| formula | space group | functional | remark | result |
|---|---|---|---|---|
| Mg₂AsBr | R3m | MACE-MPA-0 (machine-learned potential) | - | conventional cell volume (hexagonal axes, Z = 3) 352.1 Å³ |
| WSeTe | P63mc | PET-OMAD-S+D3(BJ) (machine-learned potential) | - | conventional cell volume (Z = 2) 124.4 Å³ |
| CdLi₂GeSe₂Te₂ | C2 | r2SCAN | - | conventional cell volume 442.3 Å³; number of formula units Z 2; volume per atom 27.64 Å³ |
| Ba3ZrTi2O9 | Pmm2 | PBEsol | - | conventional cell volume (15 atoms) 201.2 Å³ |
| intermetallic La₃Sn | Pm-3m | r²SCAN+rVV10 | - | conventional cell volume 126.3 Å³; number of atoms in the cell 4 |
| intermetallic Pd₃CuAl₄ | P4/mmm | r2SCAN | - | conventional cell volume 111.1 Å³; number of formula units Z 1 |
| intermetallic Sc₃Pd₄In | Im-3m | r2SCAN | - | conventional cell volume 283.0 Å³; number of atoms in the cell 16; volume per atom 17.69 Å³ |
| manganese iron germanide MnFeGe₂ | Cm | r2SCAN | - | conventional cell volume 235.0 Å³; number of atoms in the cell 16; volume per atom 14.69 Å³ |
| CaAg2SnS4 | I222 | PET-OMAD-S (machine-learned potential) | doubtful: it relaxed to a cell whose proportions differ from the given one's by over 8% | conventional cell volume (16 atoms) 358.8 Å³; volume per atom 22.43 Å³ |
| indium gallium sulfide InGaS₂ | P-6m2 | PBEsol+D3(BJ) | - | conventional cell volume (8 atoms) 180.1 Å³ |
| zirconium titanium nitride ZrTi₄N₅ | I4/m | PBE | - | conventional cell volume 203.4 Å³; number of atoms in the cell 20 |
| manganese nickel titanium oxide MnNiTi₂O₆ | R3 | PBE | - | conventional cell volume (hexagonal axes) 316.6 Å³; number of formula units Z 3 |
| SbInTe2 | R-3m | PBEsol | - | conventional cell volume (hexagonal axes, Z = 3) 369.6 Å³ |
| CoPt3 | P4/mmm | PET-OMat-S (machine-learned potential) | - | conventional cell volume (Z = 1) 58.12 Å³; volume per atom 14.53 Å³ |
| Ca4UO5 | R-3m | r²SCAN+U | - | conventional cell volume (hexagonal axes) 425.1 Å³; number of atoms in the cell 30 |
| HfSnK₂Te₂Se₂ | P2/m | mBEEF | - | conventional cell volume (Z = 1) 253.7 Å³ |
| intermetallic Ni₅Rh₅Ir₂ | C2/m | r2SCAN | - | conventional cell volume 302.9 Å³; number of formula units Z 2; volume per atom 12.62 Å³ |
| LaGa3Al4 | P4/mmm | HSE06 | - | conventional cell volume 160.5 Å³; number of formula units Z 1 |
| intermetallic CoRh₂Ga₄ | R-3m | r2SCAN | - | conventional cell volume (hexagonal axes, Z = 3) 302.2 Å³ |
| hafnium titanium nitride Hf₂TiN | Immm | r²SCAN+SOC | - | conventional cell volume 129.5 Å³; number of atoms in the cell 8 |
| Sc2Se3 | P21/m | PET-OMat-S (machine-learned potential) | - | conventional cell volume (10 atoms) 251.0 Å³; volume per atom 25.10 Å³ |
| strontium bismuth aluminum telluride Sr₂BiAlTe₅ | Cmc2₁ | r²SCAN+rVV10 | - | conventional cell volume (Z = 4) 1209 Å³ |
| α-Ti₃C₂Si | - | PBEsol | - | conventional cell volume (Z = 2) 140.9 Å³ |
| K₂IrF₆ (potassium hexafluoroiridate(IV)) | P-3m1 | r2SCAN | - | conventional cell volume 131.0 Å³; number of formula units Z 1; volume per atom 14.55 Å³ |